In experiments on unstrained BeTe (F-43m), the smallest direct gap is 4.1 eV (298 K).
Task: estimate the TASK result for B3 BeTe (+1% uniaxial strain parallel to [111]).
Answer: theoretical minimum direct band gap 4.587 eV

Q: What does DFT-HSE06 give for zinc-blende BeS (P = 9 GPa)?
A: The theoretical minimum direct band gap is 6.834 eV.

Task: estimate the LDA (VWN) result for trigonal Ga$_2$AlAs$_3$ (P3m1).
Answer: theoretical minimum direct band gap 0.571 eV

Experimentally, unstrained ZnS (β, F-43m) has a band gap of 3.6 eV (0 K).
Q: What does GW (G0W0 from PBE) give for cubic ZnS ([001], [110] shear strain component = +4.5%)?
A: The theoretical minimum direct band gap is 3.225 eV.

Q: What does GLLB-SC give for cubic Cs$_2$AgSbBr$_6$?
A: The theoretical minimum direct band gap is 2.645 eV.

Task: estimate the DFT-r2SCAN result for Ag3VO4 (I-42m).
Answer: theoretical minimum direct band gap 1.127 eV

Q: What does DFT-PBE give for cubic Rb$_2$S (-0.8% (001) biaxial strain)?
A: The theoretical minimum direct band gap is 2.589 eV.

Measurements on SiC (3C, F-43m) find a smallest direct gap of 6.0 eV (298 K).
Q: What does HSEsol give for 14H-SiC?
A: The theoretical minimum direct band gap is 3.878 eV.